First-principles data

InCuBa2S4 in P21 by r2SCAN meta-GGA → D_calc 4.43 g/cm^3, energy relative to competing phases 46 meV/atom, cohesive energy 4.28 eV atom⁻¹
Al2Co in I4/mmm by r2SCAN meta-GGA → D_calc 4.88 g/cm^3
PbSb2Te4 in R-3m by r2SCAN+rVV10 → D_calc 6.87 g/cm^3, energy relative to competing phases 7 meV/atom, cohesive energy 2.90 eV atom⁻¹
Al5Ir in I4/mcm by r2SCAN meta-GGA → D_calc 5.47 g/cm^3, energy relative to competing phases 10 meV/atom, cohesive energy 4.68 eV atom⁻¹, DOS(E_F) 0.26 per eV per atom
Hf0.59La0.41O1.11N0.45 glass by r2SCAN+rVV10 (remark: a learned potential made the glass) → material density 8.07 g/cm^3
PtGeTe in P213 by r2SCAN+rVV10 → D_calc 10.63 g/cm^3, energy relative to competing phases 24 meV/atom, cohesive energy 4.69 eV atom⁻¹
ZnB2Se4 in Pc by r2SCAN+rVV10 → D_calc 5.18 g/cm^3, energy relative to competing phases 42 meV/atom, cohesive energy 3.92 eV atom⁻¹
MnTlCs2Br3Cl3 in I4/mmm by r2SCAN+rVV10 → D_calc 4.50 g/cm^3, energy relative to competing phases 45 meV/atom, cohesive energy 3.20 eV atom⁻¹
Al3Ni3Ge4 in Im-3m by r2SCAN meta-GGA → D_calc 6.18 g/cm^3, cohesive energy 4.21 eV atom⁻¹, DOS(E_F) 0.326 per eV per atom
Pt5Si4 in P21/m by r2SCAN meta-GGA → D_calc 13.11 g/cm^3, energy relative to competing phases 19 meV/atom, cohesive energy 5.93 eV atom⁻¹, DOS(E_F) 0.26 per eV per atom
Al0.5Si0.5O1.45N0.2 glass by a learned potential → mass density ρ_m 2.631 g/cm^3, number density n 78.431 atoms/nm³, average cation coordination number 4.146
IrCoZr4 in I422 by r2SCAN meta-GGA → D_calc 8.73 g/cm^3
AlKO2 in R-3m by r2SCAN meta-GGA → D_calc 3.65 g/cm^3, energy relative to competing phases 212 meV/atom, cohesive energy 5.13 eV atom⁻¹
Ge0.25Se0.75 glass by r2SCAN+rVV10 (remark: a learned potential made the glass) → material density 4.180 g/cm^3, Young's modulus 14.7 GPa, mean coordination number (MCN) 2.50, average bond distance 2.375 Å, energy of formation -0.138 eV atom⁻¹
Si0.7Sr0.3O1.28N0.28 glass by r2SCAN+rVV10 (remark: a learned potential made the glass) → material density 3.25 g/cm^3
BaSO4 in P-43m by r2SCAN meta-GGA → D_calc 3.86 g/cm^3, energy relative to competing phases 165 meV/atom, cohesive energy 4.98 eV atom⁻¹ [observed: BaSO4 (Pnma): cohesive energy = 2929 kJ/mol (298 K, standard enthalpy of atomisation); BaSO4 (baryte, Pnma): density = 4.48 g/cm³ (293 K)]
ZnCd3Te2Se2 in Cm, P1 order with 50% unlike pairs by DFT (PBEsol) → D_calc 5.749 g/cm^3, avg. NN distance r_NN 2.572 Å, unit cell dimension a 12.29 Å, b lattice parameter 8.752 Å, unit-cell edge length c 8.759 Å, ∠(a, c) of the conventional cell 90.02 °
AgInSe2 in P3m1 by DFT (PBEsol) → D_calc 5.735 g/cm^3, avg. NN distance r_NN 2.578 Å, unit cell dimension a 4.287 Å, unit-cell edge length c 6.924 Å, shortest Ag–X distance (X any atom) 2.542 Å [observed: AgInSe2 (chalcopyrite, I-42d): density = 5.81 g/cm³ (X-ray)]
TiP in R3m by r2SCAN meta-GGA → D_calc 4.220 g/cm^3, avg. NN distance r_NN 2.463 Å, unit cell dimension a 3.477 Å, unit-cell edge length c 17.78 Å, avg. NN distance at the Ti site (6 neighbors) 2.496 Å [observed: TiP (hexagonal, P63/mmc): density = 4.27 g/cm³ (theoretical density)]
ZnBa3 in P4/mmm by r2SCAN meta-GGA → D_calc 4.02 g/cm^3
Al2O3-SiO2-SrO glass (29.9 mol% Al2O3 and 28.6 mol% SrO, balance SiO2) by a learned potential → mass density ρ_m 3.037 g/cm^3, number density n 71.212 atoms/nm³, average cation coordination number 4.740
Zr0.83Si0.17O2 glass by r2SCAN+rVV10 (remark: a learned potential made the glass) → material density 5.003 g/cm^3, Young's modulus 127.043 GPa, average cation coordination number 6.064, average bond distance 2.078 Å, energy of formation -3.537 eV atom⁻¹
amorphous Ge33Te67 by r2SCAN+rVV10 (remark: a learned potential made the glass) → material density 5.43 g/cm^3
Te50Se25Ge20S5 glass by r2SCAN+rVV10 (remark: a learned potential made the glass) → material density 4.97 g/cm^3
Mo5Ti4Nb in P4/mmm by r2SCAN meta-GGA → D_calc 7.973 g/cm^3, avg. NN distance r_NN 2.739 Å, unit cell dimension a 3.177 Å, unit-cell edge length c 15.77 Å, avg. NN distance at the Ti site (8 neighbors) 2.741 Å
CoFeMgSc3 in R3m, no spin by r2SCAN meta-GGA → D_calc 4.24 g/cm^3, cohesive energy 3.70 eV atom⁻¹, DOS(E_F) 0.853 per eV per atom
Ru4VTiGe2 in R-3m by r2SCAN meta-GGA → D_calc 9.90 g/cm^3, energy relative to competing phases 1 meV/atom, cohesive energy 5.88 eV atom⁻¹, DOS(E_F) 0.06 per eV per atom
VInO4 in Cmcm by r2SCAN meta-GGA → D_calc 4.69 g/cm^3, energy relative to competing phases -44 meV/atom, cohesive energy 5.33 eV atom⁻¹ [observed: VInO4 (phase not stated): density = 4.61 g/cm³ (crystalline phase)]
ZrHfC in Pmn21 by r2SCAN meta-GGA → D_calc 9.294 g/cm^3, avg. NN distance r_NN 2.288 Å, unit cell dimension a 3.382 Å, b lattice parameter 5.458 Å, unit-cell edge length c 5.454 Å, avg. NN distance at the Zr site (3 neighbors) 2.325 Å
Ca3Sr2O5 in P4/nmm by r2SCAN meta-GGA → D_calc 4.10 g/cm^3, energy relative to competing phases 30 meV/atom, cohesive energy 5.50 eV atom⁻¹
NiAlTe2 in P-3m1 by r2SCAN+rVV10 → D_calc 5.48 g/cm^3, energy relative to competing phases 175 meV/atom, cohesive energy 3.68 eV atom⁻¹, DOS(E_F) 0.36 per eV per atom
WFeBa2O6 double perovskite in Fm-3m by r2SCAN meta-GGA → D_calc 7.65 g/cm^3, energy relative to competing phases -1 meV/atom, cohesive energy 6.04 eV atom⁻¹, DOS(E_F) 0.20 per eV per atom